With PET-OMat-S (machine-learned potential), we obtain for Ge$_5$SiN$_8$ [F$\bar{4}$3m] (biaxially strained by +0.75% in the (111) plane) a strain energy of 1.907 meV/atom and a mean in-plane stress (negative in compression) of 4.088 GPa.
Calculations on InGaBAlP$_4$ [Pm] (-1.2% uniaxial strain parallel to [001]) with PBEsol yield a strain energy of 1.246 meV/atom and a uniaxial stress (tension positive) of -1.738 GPa.